First-principles data

Compound; Symmetry; Theory; Unit cell volume (hexagonal axes, 12 atoms) [Å³]
PbSiC2; R3m; GGA-PBEsol; 167.7